| compound | symmetry | system | theory | result |
|---|---|---|---|---|
| Ta$_{3}$Se$_{2}$ | I4/mmm, no. 139 | - | r2SCAN+rVV10 | shear modulus 46 GPa; Young's modulus 116 GPa |
| La2Pt3Sb | Fmmm | - | DFT (r2SCAN) | mean Bader charge (La) 1.71 e; mean Bader charge (Pt) -1.02 e; mean Bader charge (Sb) -0.36 e |
| Mo$_{2}$Zn$_{3}$O$_{9}$ | P2$_{1}$/m, no. 11 | Mo$_{Zn}$ defect, site 2e at 0.35 0.25 0.2 | r2SCAN with HSE06 band edges | emission width at 300 K (hole capture at charge +1) 0.67 eV |
| FeCH$_{3}$PO$_{3}$·H$_{2}$O | P2$_{1}$, no. 4 | - | r2SCAN+rVV10 | elastic constant (C11) 84.1 GPa; elastic constant (C12) 21.2 GPa; elastic constant (C13) 7.3 GPa; elastic constant (C22) 70.3 GPa; elastic constant (C23) 7.1 GPa; elastic constant (C33) 25.0 GPa |
| YbLiAs (100) | Pnma, no. 62 | Yb-terminated, with Li beneath | DFT (r2SCAN) | outer atoms move out from slab middle (Yb) -0.16 Å |
| CdPb4SeTe4 | Imm2 | - | SG4 | lowest optical phonon at the zone centre (negative if imaginary) 19.16 cm⁻¹ |
| TaFe3B2 | P6/mmm | - | DFT (r2SCAN) | magnetic moment 0.00 μB/atom |
| Nb$_{3}$TiLaBa$_{4}$O$_{15}$ | P3m1, no. 156 | - | DFT (r2SCAN) | formation energy -3.29 eV/atom |